Calculated properties

compound, symmetry, method, shear modulus [GPa], Young's modulus E [GPa], negative ratio of transverse to axial strain, ρ [g/cm^3], bulk modulus [GPa], Ranganathan–Ostoja-Starzewski anisotropy index
RbGd2F7, "Cmmm, #65", r²SCAN, 18.8, 50.6, 0.35, 4.88, 53.5, 8.7